Computed values

monolayer GaSe on RuAl(110) | r²SCAN+rVV10 with HSE06 band edges (remark: this method failed a lab check: a barrier's change between two contacts, against spectra) | Schottky barrier to the conduction band 0.986 eV | Schottky barrier to the valence band 2.00 eV
Hf(0001)/tetragonal PbTiO3(100) contact | r²SCAN+rVV10 with HSE06 band edges (remark: this method failed a lab check: a barrier's change between two metals on one substrate) | Schottky barrier to the conduction band 0.17 eV | Schottky barrier to the valence band 2.69 eV
NbSe2(0001)/Cs2P3(001) contact | r²SCAN+rVV10 with HSE06 band edges (remark: this method failed a lab check: a barrier's change between two metals on one substrate) | Schottky barrier to the conduction band 1.33 eV | Schottky barrier to the valence band 0.0600 eV
R-3m Sb(0001) on Fm-3m MgSe(100) | r²SCAN+rVV10 with HSE06 band edges (remark: this method failed a lab check: a barrier's change between two metals on one substrate) | Schottky barrier to the conduction band 1.42 eV | Schottky barrier to the valence band 1.12 eV
AuSn(10-11)/hexagonal CdS(10-10) contact | r²SCAN+rVV10 with HSE06 band edges (remark: this method failed a lab check: a barrier's change between two metals on one substrate) | Schottky barrier to the conduction band 0.72 eV | Schottky barrier to the valence band 1.47 eV
Ag(110)/As2Se3(010) contact, fit 2 | r²SCAN+rVV10 with HSE06 band edges (remark: this method failed a lab check: a barrier's change between two metals on one substrate) | Schottky barrier to the conduction band 0.753 eV | Schottky barrier to the valence band 1.21 eV
Rh(001)/BeO(10−10) | r²SCAN+rVV10 with HSE06 band edges | Schottky barrier to the conduction band 5.58 eV
P6222 NbGe2(10-10) on F-43m AlP(110) | r²SCAN+rVV10 with HSE06 band edges (remark: this method failed a lab check: a barrier's change between two metals on one substrate) | Schottky barrier to the conduction band 0.759 eV | Schottky barrier to the valence band 1.51 eV
AcH2(110)/Ca2SnO4(010) contact | r²SCAN+rVV10 with HSE06 band edges (remark: this method failed a lab check: a barrier's change between two metals on one substrate) | Schottky barrier to the conduction band 0.97 eV | Schottky barrier to the valence band 3.51 eV
Cd(0001)/tetragonal zirconia-type HfO2(001) | r²SCAN+rVV10 with HSE06 band edges | Schottky barrier to the conduction band 1.25 eV
TaAs(001)/RuGe(100) contact | r²SCAN+rVV10 with HSE06 band edges (remark: this method failed a lab check: a barrier's change between two metals on one substrate) | Schottky barrier to the conduction band 0.32 eV
amorphous Zr0.7Zn0.3O1.24N0.31 in contact with 4H-SiC | r²SCAN with hybrid band edges (remark: a learned potential made the glass; this method failed a lab check: barrier for electrons) | conduction-band offset ΔE_c (Zr0.7Zn0.3O1.24N0.31 relative to 4H-SiC) -0.022 eV